CsH2SI [Pmma] by r2SCAN+rVV10 => mh* (DOS) 2.6 m0, hole effective density of states (Nv) at 300 K 1e+20 per cm³, energy spacing of the two uppermost valence bands 0.00 eV